Calculations on a single Rh ↔ Si site swap in Rh₃Si₄ [Pnma] (charge: 0) with DFT (r2SCAN) yield an energy cost of swapping two nearby atoms of 1.37 eV.
With DFT (r2SCAN), we obtain for a single N ↔ Nb site swap in WC-type NbN (charge: 0) an energy cost of swapping two nearby atoms of 17.52 eV.
With r²SCAN+rVV10, we obtain for a single Mo ↔ W site swap in ordered W₀.₅Mo₀.₅S₂ [P6̄m2] (charge: 0) an energy cost of swapping two nearby atoms of -0.04 eV.
Calculations on a single Ga ↔ Ge site swap in BaGaGe [P6₃/mmc] (charge: 0) with DFT (r2SCAN) (remark: Another defect let the crystal relax to a form that is 3 meV per atom lower, so the crystal may be unstable, though in a metal so small a gain may come from the sampling of k-points) yield an energy cost of swapping two nearby atoms of 0.11 eV.